Computed values

At the HSE06+D3 level, Be$_{2}$PoTe (space group I$\bar{4}$2d, #122) shows a computed band gap E$_{g}$ of 2.21 eV. At the r2SCAN meta-GGA level, HfTi$_{2}$Al$_{2}$ (space group P4/mbm, #127) (remark: The state that began with all its spins parallel has lost its moments, and lies 38 meV per spin above this order in r2SCAN, which is far less than parallel spins do in the model. So its spins don't follow the model, and none of these values can be relied on) shows an average on-site plus induced spin moment μ$_{s}$ per Ti of 1.26 μB. According to r2SCAN meta-GGA, SrRh$_{6}$Bi$_{4}$ (space group P$\bar{6}$m2, #187) has an ε$_{2}$^inter(0.5 eV) of 42, an ε$_{2}$^inter(0.75 eV) of 31, an ε$_{2}$^inter(1 eV) of 33, an ε$_{2}$^inter(1.25 eV) of 30, an ε$_{2}$^inter(1.5 eV) of 26 and an ε$_{2}$^inter(2 eV) of 23. At the r2SCAN+D3(BJ) level, Hf$_{3}$GeO$_{8}$ (space group Pmmm, #47) shows a computed lowest direct band-gap energy E$_{dir}$ of 2.273 eV. According to r2SCAN+rVV10, LaAuSb (space group P6$_{3}$/mmc, #194) has a principal component of the electric field gradient at the antimony site of -12.8 ×10²¹ V/m², an EFG asymmetry parameter η at the Sb site of 0.00, an abs(C$_{Q}$) for Sb of 169 MHz and a position of the highest-frequency peak in the antimony NQR spectrum of 50.6 MHz. According to r2SCAN+rVV10, CeBr$_{3}$Cl (space group C2/m, #12) has an energy above hull (E$_{hull}$) of 39 meV/atom, an atomization energy per atom of 3.89 eV/atom and a calculated density of 4.23 g cm⁻³. At the r2SCAN meta-GGA level, La$_{4}$In$_{3}$Ge (space group Pmm2, #25) shows a principal component of the electric field gradient at the germanium site of -5.75 ×10²¹ V/m², an EFG asymmetry parameter η at the Ge site of 0.96, an abs(C$_{Q}$) for Ge of 27.3 MHz and a position of the highest-frequency peak in the germanium NQR spectrum of 4.18 MHz. According to r2SCAN + spin-orbit coupling, holes in Ca2HfZrO6 (space group P21/c) has a Seebeck coefficient at 600 K and a carrier concentration of 1e+18 cm⁻³ of 788 μV K⁻¹, a Seebeck coefficient at 600 K and a carrier concentration of 1e+19 cm⁻³ of 590 μV K⁻¹, a Seebeck coefficient at 600 K and a carrier concentration of 1e+20 cm⁻³ of 394 μV K⁻¹ and a Seebeck coefficient at 600 K and a carrier concentration of 1e+21 cm⁻³ of 216 μV K⁻¹.